First-principles data

Crystal & Symmetry & System & experiment & Functional & Remark & Result \\
\hline
theta-Al2O3 & - & - & - & G₀W₀@r²SCAN & - & calculated minimum direct band gap (G0W0+SOC) 8.47 eV; calculated minimum direct gap minus fundamental gap from G0W0 with spin-orbit coupling 0.37 eV \\
Tl3BaMn2F9 & P-3m1 & - & - & r²SCAN+U shifted to the HSE06 gap & - & photon energy at which the direct absorption coefficient reaches 1 μm⁻¹ 4.31 eV; calculated E_onset − E_g 0.37 eV; photon energy at which the direct absorption coefficient reaches 10 μm⁻¹ 5.81 eV; direct absorption coefficient at 589 nm 0.00 per μm; theoretical maximum power conversion efficiency of a 0.5 μm thick solar cell from direct absorption 0.0 % \\
Mg2In6N & Fm-3m & - & - & PBEsol & - & formation energy from the elements 0.16 eV per atom \\
Na3TmBi2Se6 & C2/m & - & - & r²SCAN+rVV10 & - & mean atomic volume 25.7 A^3/atom \\
BaAu3GaAl & Cmcm & - & - & r2SCAN & - & mean atomic volume 24.7 A^3/atom \\
ZrPd2Zn & P63/mmc & - & - & optB88-vdW & - & N(E) within ~0.2 eV of E_F 0.535 states/eV per atom \\
CsLiPuTe3 & Cmcm & - & - & r²SCAN+rVV10 & - & m_h* (∥ c) 0.87 m_e; m*_h,a 3.3 m_e \\
RbLi2BiBr3Cl3 & P1 & -1% biaxial strain in the (100) plane & - & r2SCAN & without LO-TO splitting & highest phonon wavenumber at q = 0 (without LO–TO splitting) 283 cm⁻¹ \\
filled skutterudite YbFe4P12 & - & - & - & r2SCAN & - & Yb 5d PDOS per atom integrated over occupied states 2.3; Yb 4f PDOS per atom integrated over occupied states 13.6; occupied Yb 4f band center relative to the Fermi level -0.89 eV; Fe 3d PDOS per atom integrated over occupied states 7.1; occupied Fe 3d band center relative to the Fermi level -1.58 eV; P 3p PDOS per atom integrated over occupied states 3.4 \\
La2IrPt3Ga4 & P-4m2 & - & - & r2SCAN & - & V_zz at the La nucleus 3.99 ×10²¹ V/m²; EFG asymmetry parameter η at the La site 0.20; unsigned quadrupole coupling constant (QCC) of La 19.9 MHz; highest pure quadrupole resonance frequency of lanthanum 4.24 MHz \\
LaNiPtZn & R3m & - & - & r2SCAN & - & imaginary part of the interband dielectric function at 3 eV 9.3; imaginary part of the interband dielectric function at 5 eV 6.2 \\
NaLiZn2Cl6 & C2/c & - & - & r²SCAN+rVV10 & - & avg. Bader charge (Na) 0.88 e; avg. Bader charge (Li) 0.92 e; avg. Bader charge (Zn) 1.19 e; avg. Bader charge (Cl) -0.70 e \\
Ca3Bi5 & I-4m2 & - & - & r²SCAN+rVV10 & - & Bi 6s PDOS per atom integrated over occupied states 1.9; occupied Bi 6s band center relative to the Fermi level -10.98 eV; Bi 6p PDOS per atom integrated over occupied states 3.8; occupied Bi 6p band center relative to the Fermi level -2.64 eV \\
C11H10BrF3N2O3S & P-1 & - & - & r²SCAN+rVV10 shifted to the HSE06 gap & - & photon energy at which the direct absorption coefficient reaches 1 μm⁻¹ 5.11 eV; calculated E_onset − E_g 0.07 eV; photon energy at which the direct absorption coefficient reaches 10 μm⁻¹ 5.55 eV; direct absorption coefficient at 589 nm 0.00 per μm; theoretical maximum power conversion efficiency of a 0.5 μm thick solar cell from direct absorption 0.0 % \\
wülfingite (Zn(OH)2) & - & at 300 K & - & r2SCAN & - & phonon thermal conductivity 5.9 W/m-K; κ_lat without phonon-isotope scattering 6.1 W/m-K; phonon thermal conductivity κ_ph in grains of size 100 nm 3.5 W/m-K; thermal diffusivity of the lattice 2.7 mm²/s; C_V per unit volume 2.18 MJ/(m³ K); specific-heat-weighted anharmonic phonon linewidth in percent of frequency 2.6 \\
Sr2SeI2 & P-3m1 & on the lattice of Sr2TeI2 & - & PET-OMAD-S+D3(BJ) (machine-learned potential) & without LO-TO splitting & highest phonon wavenumber at q = 0 (without LO–TO splitting) 157 cm⁻¹ \\
BaZn3 & Pmmn & - & - & r2SCAN & - & formation energy from the elements -0.22 eV per atom \\
YRh2(111) [Fd-3m]/MgMoN2(0001) [P63/mmc] & - & - & - & r²SCAN+rVV10 with HSE06 band edges & this method failed a lab check: a barrier's change between two metals on one substrate & barrier height Φ_Bn 1.05 eV; barrier height Φ_Bp 0.225 eV \\
Ag3Fe3Ga2O3F12 & R32 & - & - & r2SCAN & - & formation energy from the elements -2.10 eV per atom \\
lanthanum scandate/potassium niobate, coherently strained to (001)-oriented LaScO3 & - & - & - & a dielectric-dependent hybrid + SOC & this method failed a lab check: barrier for electrons & conduction band offset (second layer relative to the first layer) -3.105 eV \\
L12 TmAl3 & - & - & - & r2SCAN & - & mean atomic volume 18.5 A^3/atom \\
(010) K3Zr(SO4)F5·H2O surface & P21/c & top layer O (out of SO2), then H, O, SO (out of SO2), H, O, O, 2 K, F, K, ZrF2, F, F, F, F, ZrF2, K, F, 2 K, O, O, H and SO2 & - & r2SCAN & - & occupied surface-state energy referenced to the valence band top 0.43 eV; mean tensile surface stress (τ_11 + τ_22)/2 0.4 N/m \\
CsYTe2 & R-3m & - & - & r²SCAN shifted to the HSE06 gap + SOC & - & refractive index perpendicular to the c axis at 589 nm 2.83; refractive index at 589 nm for light polarized along c 2.62 \\
rhombohedral Ca3SiO5 & - & at 300 K & - & r2SCAN & - & phonon thermal conductivity 2.8 W/m-K; κ_lat without phonon-isotope scattering 2.9 W/m-K; phonon thermal conductivity κ_ph in grains of size 100 nm 2.5 W/m-K; thermal diffusivity of the lattice 1.2 mm²/s; C_V per unit volume 2.28 MJ/(m³ K); specific-heat-weighted anharmonic phonon linewidth in percent of frequency 2.7 \\
SnGe5Si2 & Pmm2 & - & - & LDA & - & mean atomic volume 22.5 A^3/atom \\
C11H12O3 & P21 & - & - & r²SCAN+rVV10 & - & electron effective mass m* 30.00 m_e \\
BeO & Fm-3m & - & BeO (bromellite, P63mc): band gap = 10.2 eV & r²SCAN0 & - & calculated band-gap energy 11.75 eV \\
K8Bi2Se & Immm & - & - & r²SCAN+rVV10 & - & constant-volume specific heat (Cv, 298 K) 0.333 J/g·K \\
Bi2In2Te5 & P-3m1 & - & - & r²SCAN+rVV10 & without LO-TO splitting & highest phonon wavenumber at q = 0 (without LO–TO splitting) 149 cm⁻¹ \\
HfFeZn2 & Cmcm & - & - & r2SCAN & - & formation energy from the elements -0.05 eV per atom \\
C6H8N10S2Zn & P-1 & - & - & r²SCAN+rVV10 & - & m_e* (DOS) 7.8 m_e; effective density of states for electrons at T = 300 K 5.5e+20 cm^-3; spacing of the two lowest CBs 0.04 eV; valence-band hole effective mass 13 m_e; density-of-states mass m_d* for holes 12 m_e; N_V (300 K) 1e+21 cm^-3 \\
Al0.375In0.625P/GaSb0.3125P0.6875, coherently strained to (001)-oriented GaAs & - & - & - & HSE06 + SOC & - & valence band offset (first layer relative to the second layer) -0.768 eV; calculated E_g(first layer) 2.185 eV; calculated E_g(second layer) 1.456 eV \\